DFT results

According to r2SCAN+rVV10, CrPS4 (C2/m, No. 12) has a net magnetic moment of 0.00 μB/formula unit.

At the r2SCAN meta-GGA level, Ti3Co4GeSi2 (P3m1, No. 156) shows a magnetic moment per formula unit of 0.00 μB.

At the r2SCAN meta-GGA level, Ti2InB2 (P-6m2, No. 187) shows a magnetic moment per formula unit of 0.00 μB.

According to DFT (PBEsol), Cu2CoI4 (Fmm2, No. 42) has a total spin moment of 0.00 μB per formula unit.

According to r2SCAN meta-GGA, Cr8TlO13 (R-3, No. 148) (remark: another spin order may be lower) has a total magnetic moment of 22.99 μB per formula unit.

At the DFT (PBEsol) level, Ni5Co5Cu (Cm, No. 8) (remark: another spin order may be lower) shows a net magnetic moment of 11.29 μB/formula unit.

According to WC, Sc4Fe3Ru (Im-3m, No. 229) (remark: another spin order may be lower) has a net magnetic moment of 2.50 μB/formula unit.

According to HSE12, Co3CuN (Pm-3m, No. 221) has a total magnetic moment of 5.63 μB per formula unit.

According to r2SCAN meta-GGA, K3Fe2GaO6 (P21, No. 4) has a magnetic moment of 0.00 μB per formula unit.

At the r2SCAN+U level, AgCu(SO4)2 (R-3, No. 148) shows a magnetic moment of 2.00 μB per formula unit.

At the r2SCAN+U level, Ag2Cu2O3 (I41/amd, No. 141) shows a total magnetic moment of 0.00 μB/formula unit.

At the HSE06 hybrid DFT level, PtCuNi (P3m1) (remark: doubtful; another spin order may be lower) shows a total spin moment per formula unit of 1.28 μB.